Calculated properties

formula & space group & theory & energy of formation [eV per atom] \\
\hline
SnCdSe2 & R-3m & revPBE & -0.48 \\